RbAgTe (P63/mmc) | r2SCAN+rVV10 | vibrational entropy S_vib at T = 50 K: 33.6 J/(mol K) | vibrational entropy S_vib at T = 100 K: 73.8 J/(mol K) | vibrational entropy S_vib at T = 200 K: 121.8 J/(mol K) | vibrational entropy S_vib at T = 298 K: 150.9 J/(mol K) | vibrational entropy S_vib at T = 600 K: 202.8 J/(mol K) | vibrational entropy S_vib at T = 1000 K: 240.9 J/(mol K)
La5Sn3Br (P63/mcm) | r2SCAN | vibrational entropy S_vib at T = 50 K: 76.5 J/(mol K) | vibrational entropy S_vib at T = 100 K: 190.8 J/(mol K) | vibrational entropy S_vib at T = 200 K: 333.9 J/(mol K) | vibrational entropy S_vib at T = 298 K: 421.2 J/(mol K) | vibrational entropy S_vib at T = 600 K: 576.9 J/(mol K) | vibrational entropy S_vib at T = 1000 K: 691.2 J/(mol K)